| crystal | symmetry | system | functional | result |
|---|---|---|---|---|
| MgTi4(PO4)6 | R-3 | - | DFT (r2SCAN) | vibrational entropy at 50 K 28 J/(mol K); vibrational entropy at 100 K 116 J/(mol K); vibrational entropy at 200 K 329 J/(mol K); vibrational entropy at 298 K 525 J/(mol K); vibrational entropy at 600 K 987 J/(mol K); vibrational entropy at 1000 K 1393 J/(mol K) |
| tetragonal PdNi4Cu4 | I4/mmm | - | PBEsol+DMFT | Sommerfeld coefficient 51.579 mJ/(mol K²) |
| AuAl2 with 4 of 14 Al atoms replaced by Ga | - | - | DFT (r2SCAN) | relative volume change upon formation from the pure elements 6.63 %; formation enthalpy -0.406 eV/atom; ΔE vs. competing phases 0.0032 eV/atom |
| monoclinic NaAlMo2O8 | C2/c | - | DFT (r2SCAN) | vibrational entropy at 50 K 20 J/(mol K); vibrational entropy at 100 K 67 J/(mol K); vibrational entropy at 200 K 163 J/(mol K); vibrational entropy at 298 K 242 J/(mol K); vibrational entropy at 600 K 414 J/(mol K); vibrational entropy at 1000 K 557 J/(mol K) |
| orthorhombic Zr2Ni2Si | Immm | - | PBEsol+DMFT | Sommerfeld coefficient 10.840 mJ/(mol K²) |
| orthorhombic BaInAs | Pnma | - | r2SCAN+rVV10, harmonic, at constant volume | lattice specific heat at 298 K in the harmonic approximation (r2SCAN) 72.9 J/(mol K) |
| rhombohedral perovskite BiAlO3 | - | - | DFT (r2SCAN) | vibrational entropy at 50 K 10.0 J/(mol K); vibrational entropy at 100 K 28.0 J/(mol K); vibrational entropy at 200 K 66.0 J/(mol K); vibrational entropy at 298 K 100.0 J/(mol K); vibrational entropy at 600 K 174.5 J/(mol K); vibrational entropy at 1000 K 235.5 J/(mol K) |
| orthorhombic Pd5Zn2Sb | Fmm2 | - | DFT (r2SCAN) | energy above the convex hull 107 meV/atom; cohesion energy 3.66 eV atom⁻¹; density of states at the Fermi level 0.35 per eV per atom; unrenormalised electronic heat capacity coefficient 6.56 mJ/(mol K²); density ρ 10.63 g/cm³; formation energy per atom including spin-orbit coupling -0.403 eV atom⁻¹ |
| monoclinic Ti3SnO8 | P2 | - | harmonic phonons in HSE06 (as a correction to r2SCAN's) | phonon entropy at 298 K calculated with the HSE06 hybrid functional 190 J/(mol K); isochoric phonon heat capacity at 298 K (harmonic, HSE06 hybrid functional) 218 J/(mol K); upper-to-lower edge frequency ratio of the lowest phonon band gap (HSE06, 1 if no gap) 1; HSE06 highest zone-center phonon frequency without the non-analytical correction 821 1/cm; largest imaginary phonon frequency (HSE06, given as negative, 0 if none) 0 1/cm; lowest zone-center optical phonon frequency (HSE06, imaginary shown as negative) 130 1/cm |
| rhombohedral Cs4CeTh3S8 | R-3m | - | r2SCAN+rVV10 | energy above the convex hull 43 meV/atom; cohesion energy 5.17 eV atom⁻¹; density of states at the Fermi level 0.69 per eV per atom; unrenormalised electronic heat capacity coefficient 25.9 mJ/(mol K²); density ρ 5.55 g/cm³ |
| rhombohedral SrNbO3 | R-3c | - | PBEsol+DMFT | Sommerfeld coefficient 4.220 mJ/(mol K²) |
| rhombohedral MgIr4Ga3 | R-3m | - | DFT (r2SCAN) | energy above the convex hull 0.0 meV/atom; cohesion energy 5.37 eV atom⁻¹; density of states at the Fermi level 0.14 per eV per atom; unrenormalised electronic heat capacity coefficient 2.64 mJ/(mol K²); density ρ 14.95 g/cm³; formation energy per atom including spin-orbit coupling -0.504 eV atom⁻¹ |
| monoclinic Ti2AsS2 | C2/m | - | PBEsol+DMFT | Sommerfeld coefficient 10.460 mJ/(mol K²) |
| tetragonal Ir3Rh2 (110) | I4/mmm | slab thickness = 3.8 Å | PBEsol+DMFT | Sommerfeld coefficient 28.825 mJ/(mol K²) |
| tetragonal CuZnGa4 | I4/mcm | - | DFT (r2SCAN) | energy above the convex hull 40 meV/atom; cohesion energy 2.80 eV atom⁻¹; density of states at the Fermi level 0.24 per eV per atom; unrenormalised electronic heat capacity coefficient 3.36 mJ/(mol K²); density ρ 7.06 g/cm³ |
| orthorhombic Y3Ni4Zn2 | Amm2 | - | r2SCAN+rVV10, harmonic, at constant volume | lattice specific heat at 298 K in the harmonic approximation (r2SCAN) 216.0 J/(mol K) |
| L10 VIr | - | - | PBEsol+DMFT | Sommerfeld coefficient 6.672 mJ/(mol K²) |
| hexagonal SrNi2Cu3 | P6/mmm | - | DFT (r2SCAN) | energy above the convex hull 37 meV/atom; cohesion energy 3.80 eV atom⁻¹; density of states at the Fermi level 0.44 per eV per atom; unrenormalised electronic heat capacity coefficient 6.24 mJ/(mol K²); density ρ 7.38 g/cm³ |
| rhombohedral BaCo(PO4)2 | R-3 | - | r2SCAN+U | heat capacity at constant volume (50 K) 31 J/(mol K); heat capacity at constant volume (100 K) 78 J/(mol K); heat capacity at constant volume (200 K) 151 J/(mol K); heat capacity at constant volume (298 K) 197 J/(mol K); heat capacity at constant volume (600 K) 260 J/(mol K); heat capacity at constant volume (1000 K) 283 J/(mol K) |
| hexagonal Ba3ZrRu2O9 | P63/mmc | - | DFT (r2SCAN) | energy above the convex hull 6 meV/atom; cohesion energy 5.90 eV atom⁻¹; density of states at the Fermi level 0.28 per eV per atom; unrenormalised electronic heat capacity coefficient 10.1 mJ/(mol K²); density ρ 6.77 g/cm³ |
| orthorhombic Ca11Cu4In9 | Cmmm | - | DFT (r2SCAN) | energy above the convex hull 39 meV/atom; cohesion energy 2.94 eV atom⁻¹; density of states at the Fermi level 0.44 per eV per atom; unrenormalised electronic heat capacity coefficient 25.0 mJ/(mol K²); density ρ 4.69 g/cm³ |
| LiRuAs | P-62m | - | PBEsol+DMFT | Sommerfeld coefficient 2.160 mJ/(mol K²) |
| monoclinic In2CuGa3O6 | C2/m | - | PBEsol+DMFT | Sommerfeld coefficient 9.13 mJ/(mol K²) |
| triclinic V3W3Al | P-1 | - | DFT (r2SCAN) | energy above the convex hull 111 meV/atom; cohesion energy 6.00 eV atom⁻¹; density of states at the Fermi level 0.84 per eV per atom; unrenormalised electronic heat capacity coefficient 13.79 mJ/(mol K²); density ρ 11.84 g/cm³; formation energy per atom including spin-orbit coupling -0.059 eV atom⁻¹ |